DFT results

Q: What does r2SCAN meta-GGA give for Cu2ZnSiTe2S2 in P1?
A: The net moment per formula unit is 0.00 μB.

Task: estimate the PBE0 result for monoclinic Ba5Pb11F32 in Pm.
Answer: net magnetic moment 0.00 μB per formula unit

Task: estimate the r2SCAN meta-GGA result for Hf4Co2In4Sn in P2/m.
Answer: total magnetic moment 0.00 μB/formula unit

Q: What does r²SCAN+rVV10 give for orthorhombic La3Sn2Ge3 in Cmcm (remark: the magnetic order is undecided)?
A: The net moment is 0.59 μB per formula unit.

Task: estimate the r2SCAN meta-GGA result for Ni9H in P-3m1 (remark: the magnetic order is undecided).
Answer: total spin moment per formula unit 6.03 μB

Task: estimate the HSE06 hybrid DFT result for NaGaGeO4 in Pnma.
Answer: net moment 0.00 μB per formula unit

Task: estimate the r²SCAN+U result for monoclinic Li4Fe3O8 in C2.
Answer: magnetic moment per formula unit 0.00 μB

Task: estimate the r²SCAN+U result for BeMn2F6 in Ccce.
Answer: total spin moment 0.00 μB per formula unit

Task: estimate the r²SCAN+rVV10 result for Fe2CuAuP2 in Pm.
Answer: magnetic moment per formula unit 0.00 μB

Task: estimate the revTPSS result for cubic FeCo4Al3 in Im-3m.
Answer: total magnetic moment per formula unit 5.00 μB

Q: What does vdW-DF give for orthorhombic WFeCo2P2 in Pmc2_1 (remark: another spin order may be lower)?
A: The net magnetic moment is 2.73 μB/formula unit.

Q: What does r²SCAN+rVV10 give for cubic Ga8Sb7As in F-43m?
A: The total magnetic moment is 0.00 μB per formula unit.

Task: estimate the DFT (PBEsol) result for EuIn2 in Imma.
Answer: total magnetic moment 7.15 μB per formula unit

Task: estimate the r²SCAN+rVV10 result for Al5Si4C4N5 in Cmc21.
Answer: magnetic moment 0.00 μB/formula unit

Task: estimate the r2SCAN meta-GGA result for monoclinic Ag2FeSiO4 in Pc (remark: another spin order may be lower).
Answer: net magnetic moment 4.15 μB/formula unit

Q: What does r2SCAN meta-GGA give for tetragonal Rh2VSn in I4/mmm?
A: The total magnetic moment per formula unit is 0.00 μB.